{"compound": "corundum-type Mg4Nb2O9", "system": "v_Mg⁰ center, 4d site at (1/3, 2/3, 0.31), Mg-rich limit", "method": "r2SCAN", "defect formation energy [eV]": 9.01}
{"compound": "CeY11Co35GaB24", "space_group": "Cm", "method": "r2SCAN", "crystallographic density D_x [g/cm3]": 7.46, "signed distance to the hull of all other phases (positive above) [meV atom⁻¹]": 56, "cohesive energy (E_coh) [eV per atom]": 5.47, "density of states at the Fermi energy [per eV per atom]": 0.20}
{"compound": "monoclinic Cu2HgSiTeS3", "space_group": "Cm, No. 8", "system": "v_Hg center, optimal growth conditions for forming the defect", "method": "r2SCAN with HSE06 band edges", "remark": "further charges may be stable", "defect formation energy of the -2 charge state for E_F at the valence band edge [eV]": 1.72}
{"compound": "VMoPd4", "space_group": "Pmmm", "method": "r2SCAN", "magnitude of e²qQ/h at the Mo site [MHz]": 1.19, "highest ν_NQR(Mo) [MHz]": 0.348}
{"compound": "tetragonal La2Ag5Al3", "space_group": "P-4m2, No. 115", "method": "r2SCAN", "average QTAIM charge of La [e]": 1.50, "average QTAIM charge of Ag [e]": -0.75, "average QTAIM charge of Al [e]": 0.24}
{"compound": "P2/c YTaO4(010) on Fd-3m Ge(111)", "method": "r2SCAN+rVV10", "work of separation W_sep [J/m2]": 0.697, "shortest distance across the interface [Å]": 2.05, "interface dipole [eV]": -0.837}
{"compound": "monoclinic ordered MoSe0.5Te1.5", "space_group": "Pm, No. 6", "system": "2D slab, number of layers: 1", "method": "LDA", "N(E) within ~0.2 eV of E_F [states/eV per atom]": 0.254}
{"compound": "tetragonal Ni3Pd13Te2", "space_group": "P4/mmm, No. 123", "method": "r2SCAN", "magnetic moment per atom [μB/atom]": 0.10}
{"compound": "monoclinic Sr2AgFe2N3", "space_group": "C2/c, No. 15", "method": "r2SCAN", "shear modulus G [GPa]": 44.0, "Young modulus [GPa]": 112, "Poisson's ratio σ": 0.27, "crystallographic density D_x [g/cm3]": 5.64, "bulk modulus (K) [GPa]": 81.4, "universal anisotropy factor A_U": 0.49}
{"compound": "cubic CoSe2", "space_group": "Pa-3", "method": "HSE06+D3", "remark": "D3 may have made this false", "μ_spin(Co) [μ_B]": 1.14}
{"compound": "Ni8PdP2", "space_group": "P-1", "method": "r2SCAN", "electron occupation of the 3d subshell per nickel atom": 8.9, "occupied Ni 3d band center relative to the Fermi level [eV]": -2.02, "electron occupation of the 4d subshell per palladium atom": 9.4, "occupied Pd 4d band center relative to the Fermi level [eV]": -2.95, "electron occupation of the 3p subshell per phosphorus atom": 3.7, "occupied P 3p band center relative to the Fermi level [eV]": -6.01}
{"compound": "rhombohedral Ba2Ni2Rh", "space_group": "R-3m, No. 166", "method": "r2SCAN+rVV10", "barium site moment [μ_B]": 0.04, "nickel site moment [μ_B]": 0.03, "rhodium site moment [μ_B]": 0.05}
{"compound": "monoclinic Ca2NiMnCm2O8", "space_group": "Cm, No. 8", "method": "r2SCAN+U", "atomic volume [Å³ per atom]": 12.3}
{"compound": "SrCu2O2", "space_group": "I41/amd", "system": "Tm on Sr's site", "method": "HSE06", "remark": "further charges may be stable; 4f levels left out", "transition level (1+/1−) above E_v [eV]": 3.14, "transition level (1+/1−) below E_c [eV]": 0.05}
{"compound": "ZnMnO2", "space_group": "Pna21", "method": "r2SCAN+U", "heat of formation [eV per atom]": -1.83}
{"compound": "triclinic BaCuRuO5", "space_group": "P-1, No. 2", "method": "r2SCAN", "atomic volume [Å³ per atom]": 12.9}
{"compound": "orthorhombic ScSeBr", "space_group": "Pmmn, No. 59", "method": "r2SCAN+rVV10", "atomic volume [Å³ per atom]": 26.7}
{"compound": "monoclinic TlSbP2S6", "space_group": "P2_1, No. 4", "method": "r2SCAN and r2SCAN+rVV10", "maximum polar-mode LO frequency ω_LO [cm^-1]": 667}
{"compound": "trigonal BaHgNiF6", "space_group": "P-31c, No. 163", "method": "r2SCAN+U shifted to the HSE06 gap", "photon energy hν at the 1 per micron onset of direct absorption [eV]": 4.75, "calculated absorption onset relative to the band gap [eV]": 0.55, "photon energy hν at the 10 per micron onset of direct absorption [eV]": 6.25, "direct contribution to the absorption coefficient at 589 nm [per μm]": 0.00, "ideal solar cell efficiency for a 0.5 μm thick absorber with direct absorption only [%]": 0.0}
{"compound": "tetragonal W3Pd2", "space_group": "I4/mmm, No. 139", "system": "ε_biax = +2% in the (110) plane", "method": "PET-OMAD-S (machine-learned potential)", "strain energy [meV atom⁻¹]": 2.499, "average in-plane normal stress (+ tensile, − compressive) [GPa]": 1.006}
{"compound": "hexagonal CrTaN2", "space_group": "P6_3/mmc, No. 194", "system": "(10-12) surface", "method": "PBEsol", "specific surface energy [J/m2]": 2.64}
{"compound": "rhombohedral CaRhPd2In4", "space_group": "R-3m, No. 166", "method": "r2SCAN", "electron occupation of the 5p subshell per indium atom": 2.2, "occupied In 5p band center relative to the Fermi level [eV]": -3.01}
{"compound": "GaN/a-Ga2Ti2O7 interface", "method": "r2SCAN with hybrid band edges", "remark": "a learned potential made the glass", "valence-edge offset (hole barrier) [eV]": 0.915}
{"compound": "triclinic C15H12N2O4S", "space_group": "P-1, No. 2", "method": "r2SCAN+rVV10", "energy above hull (E_hull) [meV atom⁻¹]": 336, "cohesive energy (E_coh) [eV per atom]": 5.05, "crystallographic density D_x [g/cm3]": 1.63}